Computed values

Calculations on BaSnGeSbAs (space group R3m) with strained cells' stresses (r²SCAN+rVV10) yield a longitudinal modulus, as AMSET was given it of 86 GPa. Calculations on Sn3Co4LaSb9 (space group #146) (temperature: 300, bands: hse06, carriers: electrons, doping: 19) with strained cells' stresses (r²SCAN+rVV10) yield a longitudinal modulus, as AMSET was given it of 186 GPa.